Formula	Space group	Case	Method	Result
MoSn2S3Se3	R3	-	PBEsol+DMFT	electronic heat capacity coefficient γ 6.543 mJ/(mol K²)
ScMgRh4Al2 intermetallic	P4/mmm	-	r2SCAN	energy above hull 0.0 meV/atom; cohesive energy 5.37 eV/atom; states at Fermi level 0.21 per eV per atom; unenhanced Sommerfeld coefficient 3.92 mJ/(mol K²); density 7.77 g/cm³
CoNi9Sb2	P4/mmm	-	r2SCAN	energy above hull 52 meV/atom; cohesive energy 4.35 eV/atom; states at Fermi level 0.94 per eV per atom; unenhanced Sommerfeld coefficient 26.5 mJ/(mol K²); density 9.61 g/cm³; formation energy with spin-orbit coupling -0.036 eV/atom
Co4Ni5 intermetallic	I4/mmm	(100) face, 3.7 Å slab	PBEsol+DMFT	electronic heat capacity coefficient γ 315.54 mJ/(mol K²)